[r²SCAN] Y6SeO12 (space group R-3): average vibrational frequency of the yttrium atoms = 195 1/cm, average vibrational frequency of the selenium atoms = 305 1/cm, average vibrational frequency of the oxygen atoms = 428 1/cm
[r2SCAN+U] Ba3FeRhO6 (space group R-3c): average vibrational frequency of the barium atoms = 111 1/cm, average vibrational frequency of the iron atoms = 226 1/cm, average vibrational frequency of the rhodium atoms = 247 1/cm, average vibrational frequency of the oxygen atoms = 373 1/cm
[r2SCAN+rVV10] Pd2GeO6 (space group C2/m): average vibrational frequency of the palladium atoms = 276 1/cm, average vibrational frequency of the germanium atoms = 259 1/cm, average vibrational frequency of the oxygen atoms = 509 1/cm
[r²SCAN] Ba7Zr(BO3)6 (space group R-3): average vibrational frequency of the barium atoms = 98 1/cm, average vibrational frequency of the zirconium atoms = 231 1/cm, average vibrational frequency of the boron atoms = 881 1/cm, average vibrational frequency of the oxygen atoms = 441 1/cm
[r2SCAN+U] CsMnF4·2H2O (space group C2/c): average vibrational frequency of the cesium atoms = 58 1/cm, average vibrational frequency of the manganese atoms = 291 1/cm, average vibrational frequency of the oxygen atoms = 394 1/cm, average vibrational frequency of the hydrogen atoms = 1699 1/cm, average vibrational frequency of the fluorine atoms = 267 1/cm
[r²SCAN] ordered Hf0.5Zr0.5N (space group P63/mmc): average vibrational frequency of the hafnium atoms = 149 1/cm, average vibrational frequency of the zirconium atoms = 227 1/cm, average vibrational frequency of the nitrogen atoms = 518 1/cm
[r²SCAN] Al3Sn(BO3)4 (space group R32): centroid of the phonon DOS = 573 1/cm, Debye temperature θD from the average phonon frequency = 1099 K, largest gap in the vibrational density of states (VDOS) = 203 1/cm, ZPE = 106.5 meV atom⁻¹, heat capacity per unit mass at constant volume and 298 K = 0.679 J g⁻¹ K⁻¹
[r²SCAN] titanium monosilicide (TiSi) (space group Cmcm): average vibrational frequency of the titanium atoms = 248 1/cm, average vibrational frequency of the silicon atoms = 344 1/cm
[r²SCAN] β-pentalithium aluminate: average vibrational frequency of the lithium atoms = 440 1/cm, average vibrational frequency of the aluminum atoms = 492 1/cm, average vibrational frequency of the oxygen atoms = 436 1/cm
[r²SCAN] Ag2BeSnS4 (space group I-42m): average vibrational frequency of the silver atoms = 67 1/cm, average vibrational frequency of the beryllium atoms = 444 1/cm, average vibrational frequency of the tin atoms = 142 1/cm, average vibrational frequency of the sulfur atoms = 254 1/cm
[r2SCAN+rVV10] vacancy-ordered double perovskite cesium hexachlorotellurate (space group Fm-3m): average vibrational frequency of the cesium atoms = 53 1/cm, average vibrational frequency of the tellurium atoms = 142 1/cm, average vibrational frequency of the chlorine atoms = 141 1/cm
[r²SCAN] CaGa2As2O7 (space group R32): average vibrational frequency of the calcium atoms = 189 1/cm, average vibrational frequency of the gallium atoms = 254 1/cm, average vibrational frequency of the arsenic atoms = 236 1/cm, average vibrational frequency of the oxygen atoms = 442 1/cm
[r²SCAN] Ca9In3O2 (space group C2/m): average vibrational frequency of the calcium atoms = 158 1/cm, average vibrational frequency of the indium atoms = 82 1/cm, average vibrational frequency of the oxygen atoms = 301 1/cm
[r²SCAN] AgCu2SbS4 (space group I-42m): centroid of the phonon DOS = 175 1/cm, Debye temperature θD from the average phonon frequency = 335 K, largest gap in the vibrational density of states (VDOS) = 67 1/cm, ZPE = 32.5 meV atom⁻¹, heat capacity per unit mass at constant volume and 298 K = 0.382 J g⁻¹ K⁻¹
[r²SCAN] Zr3Cu4Si2 (space group P-62m): average vibrational frequency of the zirconium atoms = 169 1/cm, average vibrational frequency of the copper atoms = 165 1/cm, average vibrational frequency of the silicon atoms = 322 1/cm
[r²SCAN] RbBi(SCN)4 (space group P21212): average vibrational frequency of the rubidium atoms = 55 1/cm, average vibrational frequency of the bismuth atoms = 77 1/cm, average vibrational frequency of the carbon atoms = 755 1/cm, average vibrational frequency of the nitrogen atoms = 555 1/cm, average vibrational frequency of the sulfur atoms = 225 1/cm
[r²SCAN] Ca2BiH (space group P4/nmm): average vibrational frequency of the calcium atoms = 158 1/cm, average vibrational frequency of the bismuth atoms = 72 1/cm, average vibrational frequency of the hydrogen atoms = 799 1/cm
[r²SCAN] Ba2TiOF6 (space group Cc): average vibrational frequency of the barium atoms = 100 1/cm, average vibrational frequency of the titanium atoms = 352 1/cm, average vibrational frequency of the oxygen atoms = 430 1/cm, average vibrational frequency of the fluorine atoms = 257 1/cm
[r²SCAN] BaCuP (space group P-6m2): average vibrational frequency of the barium atoms = 90 1/cm, average vibrational frequency of the copper atoms = 128 1/cm, average vibrational frequency of the phosphorus atoms = 224 1/cm
[r²SCAN] NaAsS2 (space group P21/c): average vibrational frequency of the sodium atoms = 147 1/cm, average vibrational frequency of the arsenic atoms = 164 1/cm, average vibrational frequency of the sulfur atoms = 215 1/cm
[r²SCAN] RbHgF5 (space group C2/m): centroid of the phonon DOS = 209 1/cm, Debye temperature θD from the average phonon frequency = 402 K, largest gap in the vibrational density of states (VDOS) = 84 1/cm, ZPE = 38.9 meV atom⁻¹, heat capacity per unit mass at constant volume and 298 K = 0.407 J g⁻¹ K⁻¹
[r2SCAN+rVV10] C6H8MnN10O2 (space group Aea2): average vibrational frequency of the manganese atoms = 183 1/cm, average vibrational frequency of the carbon atoms = 899 1/cm, average vibrational frequency of the oxygen atoms = 503 1/cm, average vibrational frequency of the nitrogen atoms = 724 1/cm, average vibrational frequency of the hydrogen atoms = 1659 1/cm
[r2SCAN+U] AgCoPO4 (space group P-1): average vibrational frequency of the silver atoms = 88 1/cm, average vibrational frequency of the cobalt atoms = 197 1/cm, average vibrational frequency of the phosphorus atoms = 627 1/cm, average vibrational frequency of the oxygen atoms = 495 1/cm
[r²SCAN] Ca10(AsO4)6Se (space group P-3): average vibrational frequency of the calcium atoms = 202 1/cm, average vibrational frequency of the arsenic atoms = 332 1/cm, average vibrational frequency of the oxygen atoms = 446 1/cm, average vibrational frequency of the selenium atoms = 117 1/cm